Computed values

| formula | space group | method | remark | result |
|---|---|---|---|---|
| CaAgAu3 | Cmcm | r2SCAN | elastically unstable | elastic constant (C44) -28.8 GPa; elastic constant (C55) 21.6 GPa; elastic constant (C66) 26.0 GPa |
| Pd<sub>2</sub>RhCr | P4/mmm, No. 123 | r2SCAN | - | elastic constant (C11) 261 GPa; elastic constant (C12) 146 GPa; elastic constant (C13) 155 GPa; elastic constant (C33) 268 GPa; elastic constant (C44) 112 GPa; elastic constant (C66) 105 GPa |
| In<sub>4</sub>La<sub>3</sub>Ge | I4/mcm, No. 140 | r2SCAN | elastically unstable | elastic constant (C11) 105 GPa; elastic constant (C12) 28.9 GPa; elastic constant (C13) 33.2 GPa; elastic constant (C33) 106 GPa; elastic constant (C44) 25.1 GPa; elastic constant (C66) -0.6 GPa |
| Zn<sub>3</sub>Sc<sub>3</sub>O | Fd-3m, No. 227 | r2SCAN | - | elastic constant (C11) 229 GPa; elastic constant (C12) 51.6 GPa; elastic constant (C44) 78.4 GPa |
| HgIn2Se4 | I-4 | r2SCAN+rVV10 | - | elastic constant (C16) 0.5 GPa |
| ZnCu<sub>6</sub>Ti | C2/m, No. 12 | r2SCAN | - | elastic constant (C46) -7.9 GPa |
| Ni<sub>5</sub>Si | Cmmm, No. 65 | r2SCAN | - | elastic constant (C44) 142 GPa; elastic constant (C55) 133 GPa; elastic constant (C66) 141 GPa |
| Y3RhZn2 | Cmmm | r2SCAN | - | elastic constant (C11) 133 GPa; elastic constant (C12) 49.2 GPa; elastic constant (C13) 54.6 GPa; elastic constant (C22) 136 GPa; elastic constant (C23) 55.9 GPa; elastic constant (C33) 117 GPa |